With DFT-r2SCAN, we obtain for Au2PtAl (P4mm, #99) a reflectance (450 nm) of 52 %, a reflectance (550 nm) of 63 %, a reflectance (633 nm) of 75 % and a reflectance (650 nm) of 76 %.